First-principles data

r2SCAN meta-GGA run on ordered CoIn₀.₂Al₀.₈ (space group No. 123) finished: largest spin moment within a sphere = 0.90 μB
r²SCAN with HSE06 band edges run on pyrite-type FeSe₂, Br_Se center, under the most favorable growth conditions for the defect finished: formation energy with Fermi level at valence band top (charge +1) = 0.72 eV, formation energy with Fermi level at valence band top (charge 0) = 2.20 eV, formation energy with Fermi level at valence band top (charge -1) = 4.38 eV
r²SCAN+D3(BJ) run on Nb3S4 (space group P-3m1) finished: lattice constant a = 3.286 Å, lattice constant c = 12.67 Å
r²SCAN with spin–orbit coupling run on CaZnSn (space group P63/mmc) (remark: The undoped crystal's own electrons and holes change the coefficient by 10 μV/K or more up to 10²⁰ per cm³ at 300 K, up to 10²⁰ at 600 K and up to 10²⁰ at 900 K, and the second set's often at heavier doping and lower temperature too. Those values, of which some even have their sign reversed, hang on the overlap, and on giving electrons and holes the same relaxation time. r2SCAN can close a real gap. HSE06 gives these bands no gap) finished: undoped conductivity over relaxation time (a, 300 K) = 64 ×10¹⁸ per Ω m s, undoped conductivity over relaxation time (a, 600 K) = 65 ×10¹⁸ per Ω m s, undoped conductivity over relaxation time (a, 900 K) = 69 ×10¹⁸ per Ω m s, undoped conductivity over relaxation time (c, 300 K) = 12 ×10¹⁸ per Ω m s, undoped conductivity over relaxation time (c, 600 K) = 16 ×10¹⁸ per Ω m s, undoped conductivity over relaxation time (c, 900 K) = 23 ×10¹⁸ per Ω m s
r2SCAN meta-GGA run on Ag₃Mg₃Sc₂ (space group No. 160) finished: unscreened plasma energy of free electrons = 4.02 eV, least unscreened plasma energy over polarisations = 3.93 eV, lowest plasmon = 11.69 eV, plasmonic quality −ε1/ε2 at 633 nm = 0.39, sunlight absorbed by an opaque piece = 37 %, daylight through a 10 nm film = 38 %
r²SCAN+rVV10 run on orthorhombic LaYO₃(001)/cubic FeSi(110) interface finished: work of separation = 2.01 J/m², shortest distance across = 1.68 Å, interface dipole = -3.58 eV
OFR2 run on full-Heusler AlFe₂Nb finished: volume = 12.5 Å³ per atom
r2SCAN meta-GGA run on Ca3NbN3 (space group Cmcm) finished: bulk modulus = 86 GPa